DFT results

Task: estimate the r2SCAN meta-GGA result for B5Co77P18 metallic glass (remark: a learned potential made the glass).
Answer: phonon heat capacity Cv(100 K) in the harmonic approximation 0.232 J/(g K), phonon heat capacity Cv(150 K) in the harmonic approximation 0.325 J/(g K), phonon heat capacity Cv(200 K) in the harmonic approximation 0.378 J/(g K), phonon heat capacity Cv(250 K) in the harmonic approximation 0.410 J/(g K), phonon heat capacity Cv(300 K) in the harmonic approximation 0.429 J/(g K) and phonon heat capacity Cv(400 K) in the harmonic approximation 0.452 J/(g K)